Computed values

[Boltzmann transport in two models of scattering (r2SCAN's bands fitted to HSE06's, with spin-orbit coupling)] Sb2Se3 (P-3m1), temperature: 600, bands: hse06, doping: 19: two-signed Seebeck coefficient at 600 K = 0.0 μV/K